| Formula | Space group | Case | Method | Result |
|---|---|---|---|---|
| Mn2O5P | C2/c | - | DFT-HSE06 | calculated band gap 1.69 eV |
| BiYO3 | R3c | bismuth monovacancy (VBi) | the study of a defect (r2SCAN, against HSE06's band edges) | defect's formation energy in mid-gap, under the growth that favours it 0.24 eV |
| C7H5N3O | P21/c | - | r2SCAN+rVV10 | mean Bader charge (C) 0.39 e; mean Bader charge (H) 0.21 e; mean Bader charge (O) -0.72 e; mean Bader charge (N) -1.03 e |
| GaCuPtIr | F-43m | - | HSEsol+SOC | calculated band gap 0.00 eV |